r²SCAN predicts that Cs4Mg3H10 (Cmce) has a largest ω_LO among the polar modes of 1265 1/cm.

r2SCAN+U and HSE06 gives Sr3Mn2NbO9 (P-3m1) a largest ω_LO among the polar modes of 789 1/cm.

r²SCAN gives strontium magnesium fluoride (SrMgF4) (Cmc21) a largest ω_LO among the polar modes of 575 1/cm.

r2SCAN and HSE06 predicts that Ca2CuF6 (Cmce) has a largest ω_LO among the polar modes of 568 1/cm.

r2SCAN and r2SCAN+rVV10 predicts that CaAg2SnS4 (I-42m) has a largest ω_LO among the polar modes of 376 1/cm.

r2SCAN and HSE06 gives marcasite-type sodium superoxide a largest ω_LO among the polar modes of 339 1/cm.

r²SCAN gives Sr6CaHf(BO3)6 (R-3) a largest ω_LO among the polar modes of 1379 1/cm.

r2SCAN+rVV10 and HSE06 gives Na6MnTe4 (P63mc) a largest ω_LO among the polar modes of 221 1/cm.

r²SCAN predicts that K3TcO2(CN)4 (P-1) has a largest ω_LO among the polar modes of 2174 1/cm.

r²SCAN gives zinc orthovanadate (Zn3V2O8) (C2/c) a largest ω_LO among the polar modes of 987 1/cm.

r2SCAN and r2SCAN+rVV10 gives Cd4Te2SeS (I-42m) a largest ω_LO among the polar modes of 270 1/cm.

r²SCAN predicts that yttrium oxyfluoride (YOF) (Pbca) has a largest ω_LO among the polar modes of 595 1/cm.

r2SCAN and r2SCAN+rVV10 predicts that stibnite Sb2S3 (Pnma) has a largest ω_LO among the polar modes of 345 1/cm.

r2SCAN+U and HSE06 predicts that MnWO3 (R-3) has a largest ω_LO among the polar modes of 637 1/cm.

r2SCAN and r2SCAN+rVV10 gives chloromagnesite (magnesium chloride) a largest ω_LO among the polar modes of 401 1/cm.

r²SCAN predicts that Zn2VIO7 (Pc) has a largest ω_LO among the polar modes of 961 1/cm.

r²SCAN gives KScHBP2O9 (P-1) a largest ω_LO among the polar modes of 3697 1/cm.

r2SCAN+U and HSE06 predicts that SrMn2CrF8 (Cmmm) has a largest ω_LO among the polar modes of 529 1/cm.

r2SCAN+U and HSE06 predicts that Mn2Al4Si5O18 (Cccm) has a largest ω_LO among the polar modes of 1229 1/cm.

r²SCAN predicts that Na2Zn(SeO4)2·2H2O (P-1) has a largest ω_LO among the polar modes of 3444 1/cm.

r²SCAN gives Zr2TiNi4Sb4 (I-42m) a largest ω_LO among the polar modes of 271 1/cm.

r2SCAN+U and HSE06 gives NaFe(SO4)F·2H2O (P21/m) a largest ω_LO among the polar modes of 3636 1/cm.

r²SCAN gives Sc3GaO6 (Cmc21) a largest ω_LO among the polar modes of 753 1/cm.

r2SCAN and r2SCAN+rVV10 gives antarcticite (CaCl2·6H2O) a largest ω_LO among the polar modes of 3668 1/cm.

r2SCAN and HSE06 predicts that Ba2NdRuO6 (C2/m) has a largest ω_LO among the polar modes of 710 1/cm.

r2SCAN+U and HSE06 gives La2FeGeO6 (P-1) a largest ω_LO among the polar modes of 688 1/cm.

Experimentally, SrCl2 (Fm-3m) has a zone-centre LO phonon of 228 cm⁻¹ (fluorite, single crystal, infrared). r2SCAN and r2SCAN+rVV10 gives cubic strontium chloride a largest ω_LO among the polar modes of 233 1/cm.

r²SCAN predicts that CaSnTeO6 (P-31c) has a largest ω_LO among the polar modes of 719 1/cm.